BC8 silicon by DFT (PBEsol) -> volume of the conventional unit cell 288.0 Å³, number of atoms in the cell 16
AsSO3F in P2_1/m by HSE06 hybrid DFT -> volume of the conventional unit cell (12 atoms) 212.6 Å³
FeSn3O3N in Imm2 by r2SCAN+rVV10 -> unit cell volume 485.4 Å³, number of formula units Z 4
BaPt2Cu in R3m by r2SCAN meta-GGA -> unit cell volume (hexagonal axes) 280.7 Å³, number of formula units Z 3
Zr4AgZn3 in P4/mmm by r2SCAN+SOC -> volume of the conventional unit cell (8 atoms) 150.2 Å³, volume per atom 18.77 Å³
Al4PAs2Sb in Pm by MACE-MPA-0 (machine-learned potential) -> unit cell volume 191.5 Å³, number of formula units Z 1
mercurous fluoride in I4/mmm by optB86b-vdW -> unit cell volume (8 atoms) 150.6 Å³, volume per atom 18.82 Å³
CuIn4 in Im-3m by MS0 -> volume of the conventional unit cell 236.1 Å³, number of formula units Z 2, volume per atom 23.61 Å³
NbMo4Pt2Cu in P-4m2 by MACE-MPA-0 (machine-learned potential) -> cell volume V (8 atoms) 125.7 Å³, volume per atom 15.71 Å³
CuMg30VO32 in P4/mmm by r2SCAN+U -> volume of the conventional unit cell (Z = 1) 597.8 Å³
Al5O7(OH) in P63mc by r2SCAN meta-GGA -> volume of the unit cell (Z = 2) 236.0 Å³
Ca3Ga4Al2 in C2/m by SevenNet-0 (machine-learned potential) -> cell volume V (18 atoms) 403.3 Å³